orthorhombic EuPdIn2 (Cmcm)
functional: r²SCAN+U
mean atomic spin moment of europium including its induced spin density: 7.18 Bohr magnetons

hexagonal lithium niobite (LiNbO2) (P63/mmc)
functional: r2SCAN meta-GGA
hole Fröhlich polaron binding energy: 54 meV
binding energy Eb of the Frohlich electron polaron: 104 meV